First-principles data

* Ca2Fe2O5 (space group Ima2): HSE06 total magnetic moment 0.00 μB per formula unit
* VClBr3 (space group Pmn21, #31): r2SCAN+D3(BJ) (remark: another spin order may be lower) net moment per formula unit 1.0 μB
* NiPtCo2 (space group Cmmm, #65): PBE (remark: another spin order may be lower) magnetic moment 4.47 μB per formula unit
* NaTi2O4 (space group Pnma): r2SCAN (remark: the magnetic order is undecided) net moment 1.00 μB per formula unit
* InCo2Cr Heusler alloy: PBEsol (remark: other calculations of this phase find no net moment) total spin moment 3.11 μB/formula unit
* NbNaN2 (space group R-3m, #166): HSE06 total magnetic moment 0.00 μB/formula unit
* MgAl3SiO9B (space group Pnma, #62): r2SCAN total spin moment 0.00 μB/formula unit
* Ba4InO (space group Cmcm): optB86b-vdW total spin moment per formula unit 1.01 μB
* CdFeCo2 (space group P4/mmm, #123): PBEsol (remark: another spin order may be lower) total spin moment per formula unit 5.18 μB
* Sr4TiMo3O12 (space group P4/mmm): r2SCAN magnetic moment 0.00 μB per formula unit
* Mn4P6N12S (space group I-43m): r2SCAN net moment per formula unit 0.00 μB
* Zn2PtTi (space group Fm-3m, #225): r2SCAN magnetic moment per formula unit 0.00 μB
* Mn6Co3MgO16 (space group P3m1, #156): HSE06 (remark: not the ground state) net magnetic moment per formula unit 27.00 μB
* CaBe2BN3 (space group Amm2): r2SCAN+rVV10 total magnetic moment 0.00 μB per formula unit
* copper tantalum telluride (space group I-4c2, #120): r2SCAN magnetic moment per formula unit 0.00 μB
* CoNiAgO4 (space group Pbcm, #57): r2SCAN magnetic moment 0.00 μB per formula unit